First-principles data

Formula, Space group, Method, Remark, Energy of mixing from CsCl and CsBr in the P63/mmc structure [meV/atom]
Cs3Br2Cl, "Cmcm, No. 63", AM05, doubtful: it includes the strain energy of another functional's geometry, 3.253